Calculations on Ag6 In1 Zn1 (space group R-3) with r²SCAN yield a mean Bader basin volume (Ag) of 18.6 Å³, a mean Bader basin volume (Zn) of 14.9 Å³ and a mean Bader basin volume (In) of 18.3 Å³.
With r²SCAN, we obtain for Mo1 Rh2(010) (space group Pnma) an adsorption energy of F by r2SCAN of -1.26 eV.
With r²SCAN+rVV10, we obtain for the 119Sn Mössbauer resonance in Ca1 Cl8 Pb1 Sn2 (space group P-1) an isomer shift against CaSnO3 or SnO2 (Sn) of 4.09 mm/s, a quadrupole splitting (Sn) of 0.63 mm/s, a field gradient Vzz (Sn) of -7.44 ×10²¹ V/m² and a field gradient's asymmetry (Sn) of 0.39.
Calculations on CB electrons in As2 Ba1 Ca2 (space group P-3m1) with HSE06 with spin–orbit coupling yield a highest power factor over relaxation time (300 K) of 11 ×10¹⁰ W/(m K² s), a highest power factor over relaxation time (600 K) of 28 ×10¹⁰ W/(m K² s) and a highest power factor over relaxation time (900 K) of 48 ×10¹⁰ W/(m K² s).
With r²SCAN+U, we obtain for Ca1 Cr1 F6 K1 (space group P-31c) an energy above hull of 37 meV/atom and a density of 2.73 g/cm³.
Calculations on MoAl5 (space group R32) with MACE-MPA-0 (machine-learned potential) yield an elastic constant C44 of 75.09 GPa, a Poisson's ratio (Hill average) of 0.271, a longitudinal speed of sound in a polycrystal of 7.605 km/s, a transverse speed of sound in a polycrystal of 4.264 km/s and an elastic Debye temperature of 571.2 K.
Calculations on Ni1 Sb3 Zr5(11-20) (space group P6$_{3}$/mcm) (Zr-terminated, with 2 Sb beneath) with r²SCAN yield an outer atoms move out from slab middle (Zr) of -0.46 Å.
Calculations on C2H9AgN2O2 (space group P2_1/c) with r²SCAN+rVV10 yield a field gradient Vzz (Ag) of -25.3 ×10²¹ V/m² and a field gradient's asymmetry (Ag) of 0.01.
With r²SCAN+rVV10, we obtain for Cl2 Se2 Th1 (space group C2/m) an electron mass (along [10−1]) of 0.17 m_e, an electron mass (at 2° from [101]) of 2.5 m_e and an electron mass (along b) of 25 m_e.
Calculations on Al3 Ni1 Ru2 (space group P-3m1) (P = 7.5 GPa) with HSE12s yield a lowest optical phonon at the zone centre (negative if imaginary) of 220.9 cm⁻¹.
With r²SCAN+rVV10 with HSE06 band edges, we obtain for the boron(10-11) [R-3m]/molybdenum disulfide (0001) [R3m] heterojunction a valence offset (film less substrate) of 0.57 eV and a conduction offset (film less substrate) of 1.21 eV.
Calculations on W2Be3Si (space group P63/mmc) with r²SCAN yield a volume of 10.9 Å³/atom.
With r²SCAN+rVV10, we obtain for a sheet of Sb2CrS6 (space group C2/m) (2 layers) a cleavage energy of 0.31 J/m2.
With r²SCAN+rVV10, we obtain for amorphous Ta94Si6 oxide (remark: a learned potential made the glass) a density of 7.100 g/cm³, a Young's modulus of 87.643 GPa, a mean coordination of the cations of 5.476, a mean bond length of 1.936 Å and a formation energy of -3.014 eV/atom.
With r²SCAN+U, we obtain for Ca2 F8 V1 (space group C2/m) a mean Bader charge (Ca) of 1.71 e, a mean Bader charge (V) of 2.46 e and a mean Bader charge (F) of -0.73 e.
Calculations on Au1 Ga1 Ti1 (space group F-43m) ((001) in-plane biaxial strain of -3.6%) with MS2 yield an energy relative to the unstrained cell of 22.34 meV/atom and a mean in-plane stress, positive in tension of -5.155 GPa.
With HSE06, we obtain for the cadmium germanium arsenide (110) [I-42d]/silver indium sulfide (110) [I-42d] heterojunction (remark: not checked against measurements) a valence offset (film less substrate) of 0.90 eV and a conduction offset (film less substrate) of -0.11 eV.
Calculations on Ca6 N2 Te3 (space group R-3c) with DD-r²SCANH with spin-orbit coupling yield a calculated band gap of 3.33 eV.
With r²SCAN+rVV10 with HSE06 band edges, we obtain for the point defect Bi$_{\mathrm{i}}$ in bismuth oxide iodate (space group Pca2$_{1}$) a transition level above valence band (+3/+1) of 1.79 eV, a transition level below conduction band (+3/+1) of 1.75 eV, a transition level above valence band (+1/-1) of 1.88 eV and a transition level below conduction band (+1/-1) of 1.67 eV.
With r²SCAN+rVV10, we obtain for C18H42O2OsP2 (space group P-1) an electron density of states mass of 20 m_e, an effective density of conduction states at 300 K of 2.3e+21 per cm³, a distance to the next conduction band of 0.50 eV, a hole density of states mass of 20 m_e, an effective density of valence states at 300 K of 2.3e+21 per cm³ and a distance to the next valence band of 0.55 eV.
Calculations on BaNiScSe3 (space group C2/m) with r²SCAN yield a net moment of 0.00 μB/atom.
With r²SCAN, we obtain for Y4Ru3Rh (space group P4/mmm) an electrons per atom (filled shells, Y 4d) of 2.0, a band centre from the Fermi level (filled shells, Y 4d) of -1.91 eV, an electrons per atom (filled shells, Ru 4d) of 7.5, a band centre from the Fermi level (filled shells, Ru 4d) of -1.44 eV, an electrons per atom (filled shells, Rh 4d) of 8.4 and a band centre from the Fermi level (filled shells, Rh 4d) of -2.21 eV.
Calculations on Al4 Ni5 V1 (space group P4/mmm) with r²SCAN with spin–orbit coupling yield an orbital moments (spins along c, V) of -0.002 μB and an orbital moments (spins along a, V) of -0.005 μB.
Calculations on Al2 Au4 La1 Sc1 (space group R-3m) with r²SCAN yield an absorption of a small sphere in water (400 to 700 nm) of 23 μm²/μm³ and an absorption of a small sphere in water (700 to 1350 nm) of 4.6 μm²/μm³.